I4/mmm TiH2(101) on P-3m1 SnSe2(0001) by r²SCAN+rVV10 -> shortest interatomic distance across the interface 2.31 Å, dipole-induced potential shift at the interface -1.29 eV
Ca2GeSiN4 [I-4, tetragonal], P_Si by HSE06 -> charge-state transition level (+/-) referenced to the VBM 3.77 eV, charge-state transition level (+/-) under the CBM 1.23 eV, charge-state transition level (-/2-) referenced to the VBM 4.72 eV, charge-state transition level (-/2-) under the CBM 0.28 eV, charge-state transition level (2-/3-) referenced to the VBM 4.91 eV, charge-state transition level (2-/3-) under the CBM 0.09 eV